| crystal | space group | method | result |
|---|---|---|---|
| LiCuVF7 | C2 | r2SCAN+U | unit cell volume (Z = 4) 449.2 Å³ |
| rutile NbO2 | P42/mnm | r2SCAN | unit cell volume (Z = 2) 70.62 Å³ |
| Cr2FeO4 | I4_1/amd, tetragonal | r2SCAN | unit cell volume 291.2 Å³; number of atoms in the cell 28; volume per atom 10.40 Å³ |
| AmSr2SbO6 | P2_1/c, monoclinic | r2SCAN | unit cell volume (20 atoms) 293.6 Å³ |
| Ga2Te5 | C2/m, monoclinic | r2SCAN+rVV10 | unit cell volume (Z = 2) 448.1 Å³; volume per atom 32.01 Å³ |
| β-NiB4O7 | - | r2SCAN | unit cell volume 356.2 Å³; number of atoms in the cell 48; volume per atom 7.420 Å³ |
| BeRu3 | P6_3/mmc, hexagonal | r2SCAN | unit cell volume 100.4 Å³; number of formula units Z 2; volume per atom 12.55 Å³ |
| Fe2MnF9 | C2/m, monoclinic | PBE+U | unit cell volume 357.6 Å³; number of formula units Z 2 |